formula	space group	case	theory	static refractive index in the independent-particle approximation	long-wavelength birefringence in the independent-particle approximation
InPaO4	C2/c	gap: HSE06, wavelength: 589, thickness: 500	r2SCAN+rVV10 with independent particles and HSE06's gap, at long wavelengths	2.17	0.053
F6 Na3 Tl1	R3	gap: HSE06, wavelength: 589, thickness: 500	r2SCAN with independent particles and HSE06's gap, at long wavelengths	1.45	0.006
Ga1 I1 Te1	Pnnm	gap: own, wavelength: 589, thickness: 500	r2SCAN+rVV10 with independent particles and r2SCAN+rVV10's gap, at long wavelengths	2.73	0.224
Cs1 I1 O3	R3m	gap: HSE06, wavelength: 589, thickness: 500	r2SCAN+rVV10 with independent particles and HSE06's gap, at long wavelengths	1.90	0.168